Computed values

With r2SCAN, we obtain for Ta5Al3B (P63/mcm) a states at Fermi level with spin-orbit coupling of 0.24 per eV per atom and a cohesive energy with spin-orbit coupling of 6.51 eV/atom. With r2SCAN, we obtain for NdScSi (I4/mmm) a formation energy of -0.7 eV/atom. Calculations on MgIrGe (P4/nmm) with LDA+SOC yield a density of states within about 0.2 eV of the Fermi level of 0.427 states/eV per atom. Calculations on CaAg2GaS4 (I-42m) with r2SCAN yield a formation energy of -0.9 eV/atom.